Simulation summary

zincblende beryllium selenide [F4̄3m]
functional: r2SCAN+rVV10, without spin-orbit coupling, over all directions
conduction-band effective mass: 0.35 m0

AgLaSb₂ [P4/nmm]
functional: r2SCAN+rVV10
enthalpy of formation: -0.86 eV atom⁻¹